Calculated properties

Task: estimate the MS-PBEl result for InAl$_4$As$_4$Sb (space group #119).
Answer: unit-cell volume (20 atoms) 513.5 Å³ and volume per atom 25.67 Å³

Q: What does PET-OMat-S (machine-learned potential) give for VTaGe (space group #139)?
A: The unit-cell volume is 198.2 Å³ and the number of formula units Z is 4.

Task: estimate the r²SCAN result for Cd4MgS3Se2 (space group Cm).
Answer: unit-cell volume 524.4 Å³ and number of atoms in the cell 20

Q: What does r²SCAN give for Ru8Ge (space group C2/m)?
A: The unit-cell volume (Z = 2) is 247.6 Å³.

Q: What does r²SCAN give for MgPo$_6$Te$_2$ (space group #129)?
A: The unit-cell volume is 672.3 Å³, the number of atoms in the cell is 18 and the volume per atom is 37.35 Å³.

Task: estimate the GGA-PBE result for wurtzite gallium phosphide.
Answer: unit-cell volume (Z = 2) 85.10 Å³

Q: What does r2SCAN+SOC give for Rh$_6$Zn$_5$B (space group #71)?
A: The unit-cell volume is 305.4 Å³ and the number of formula units Z is 2.

Task: estimate the r²SCAN result for NaCl-type yttrium monosulfide.
Answer: unit-cell volume (8 atoms) 168.7 Å³

Q: What does MACE-MPA-0 (machine-learned potential) give for PdPb$_2$ (space group #140)?
A: The unit-cell volume is 291.8 Å³, the number of atoms in the cell is 12 and the volume per atom is 24.32 Å³.

Task: estimate the r²SCAN result for CeNiGa (space group #189).
Answer: unit-cell volume 161.5 Å³ and number of atoms in the cell 9

Task: estimate the r²SCAN result for In$_3$GaAl$_2$Sb$_6$ (space group #115).
Answer: unit-cell volume (Z = 1) 385.6 Å³

Task: estimate the rVV10 result for Si$_2$H$_7$NS (space group #9).
Answer: unit-cell volume (44 atoms) 538.9 Å³

Task: estimate the MS0 result for MgSrNF (space group #160).
Answer: unit-cell volume (hexagonal axes) 219.6 Å³ and number of atoms in the cell 12

Task: estimate the PET-OMAD-S (machine-learned potential) result for Hg3S2Se (space group P-3m1).
Answer: unit-cell volume (Z = 1) 126.3 Å³ and volume per atom 21.05 Å³

Q: What does B3LYP give for TlCu$_{16}$B$_{15}$S$_{32}$ (space group #81)?
A: The unit-cell volume (Z = 1) is 977.9 Å³ and the volume per atom is 15.28 Å³.

Task: estimate the RPBE result for lutetium fluoride (space group #164).
Answer: unit-cell volume 59.36 Å³, number of formula units Z 1 and volume per atom 14.84 Å³

Q: What does r2SCAN+SOC give for TaNbWMo (space group #139)?
A: The unit-cell volume (16 atoms) is 267.4 Å³ and the volume per atom is 16.72 Å³.

Task: estimate the PET-OMAD-S (machine-learned potential) result for CdAl$_4$As$_4$Te (space group #160).
Answer: unit-cell volume (hexagonal axes, Z = 3) 742.6 Å³

Q: What does GGA-PBEsol give for NaLiNb$_2$O$_6$ (space group #146)?
A: The unit-cell volume (hexagonal axes) is 340.2 Å³ and the number of formula units Z is 3.

Q: What does GGA-PBE give for PdNi$_3$Si$_4$ (space group #26)?
A: The unit-cell volume (16 atoms) is 207.3 Å³.

Q: What does r²SCAN give for ScCu$_2$TlP$_2$ (space group #164)?
A: The unit-cell volume is 110.9 Å³, the number of atoms in the cell is 6 and the volume per atom is 18.49 Å³.

Task: estimate the vdW-DF-cx result for CaZn (space group Pm-3m).
Answer: unit-cell volume (2 atoms) 45.21 Å³ and volume per atom 22.61 Å³

Q: What does r²SCAN give for ScV$_6$Ge$_4$Sb$_2$ (space group #191)?
A: The unit-cell volume is 208.9 Å³ and the number of formula units Z is 1.

Task: estimate the GGA-PBEsol result for Bi$_2$ScAlO$_6$ (space group #123).
Answer: unit-cell volume 118.1 Å³, number of atoms in the cell 10 and volume per atom 11.81 Å³